First-principles data

According to r2SCAN meta-GGA, InGa$_{4}$Sn [P6/mmm] has an interband ε2 (3 eV) of 11 and an interband ε2 (5 eV) of 2.4.
According to r²SCAN+rVV10, Li$_{4}$PmTb$_{3}$Te$_{8}$ [R$\bar{3}$m] has an electron density of states mass of 0.94 m_e, an effective density of conduction states at 300 K of 2.3e+19 per cm³, a distance to the next conduction band of 0.00 eV, a hole mass of 0.55 m_e, a hole density of states mass of 1.3 m_e and an effective density of valence states at 300 K of 3.8e+19 per cm³.
According to DFT (PBEsol), MnAl$_{2}$ [P4/mmm] has a density of states within about 0.4 eV of the Fermi level of 0.644 states/eV per atom, a spin polarisation near the Fermi level of 0.48 %, a largest spin moment on one atom of 1.346 μB, a magnetocrystalline anisotropy (positive for an easy axis) of -0.080 meV/atom, a magnetocrystalline anisotropy per volume (positive for an easy axis) of -0.819 MJ/m³ and an orbital moment of the most magnetic element of 0.019 μB.
At the r²SCAN+rVV10 level, UHTe$_{2}$ [R3m] shows a distance to the next valence band of its spin of 0.00 eV.
At the r²SCAN+rVV10 level, In$_{2}$Te$_{5}$(I) shows a nearest neighbours (In–Te) of 2.75 Å and a nearest neighbours (Te–Te) of 2.91 Å.
According to r2SCAN meta-GGA, Y$_{2}$TiCo$_{2}$ [Immm] has a mean Bader basin volume (Y) of 16.9 Å³, a mean Bader basin volume (Ti) of 16.6 Å³ and a mean Bader basin volume (Co) of 23.1 Å³.
At the HSE06, as a correction to r²SCAN+rVV10 level, the (102) surface of Cu2MgSiTe4 [I-4] shows a surface ionisation energy by HSE06 of 5.56 eV and a surface electron affinity by HSE06 at the most stable face of 4.19 eV.
According to r2SCAN meta-GGA, CaMnOS [Pnma] has a distance to the next valence band of its spin of 0.00 eV.
According to HSE06 hybrid DFT, the (121) facet of Sr$_{3}$MgGe$_{2}$ [Ibam] (Sr-terminated, with Sr beneath, from the bulk band edges) has a surface electron affinity of 1.46 eV.
According to r2SCAN meta-GGA, the dilute limit of Ru doping in TiN (remark: it replaces Ti; with a chemical potential of -2.86 eV for the replaced atom) has a heat of solution from its element of 2.13 eV.
According to r2SCAN meta-GGA, Sc2Ti2GeSi [P4mm] has a resistivity times mean free path along worst axis of 608 ×10⁻¹⁶ Ω m².
At the r2SCAN meta-GGA level, CaZnGe [P63/mmc] shows a colour CIELAB (L*) of 81, a colour CIELAB (a*) of -3, a colour CIELAB (b*) of 7 and a colour CIELAB (C*) of 8.